Calculated properties

When triclinic NaLi₂(CO₃)₂ (space group P1̄) is calculated with r²SCAN, the saturation magnetization is 0.096 T and the spin polarization of the density of states at the Fermi level is -100 %.
We ran evGW0@r2SCAN on tetragonal MgCdZn₂Se₄ (space group I4̄2m) and found that its calculated largest energy gap near the Fermi level is 2.548 eV and its calculated highest occupied to lowest unoccupied eigenvalue gap is 2.548 eV.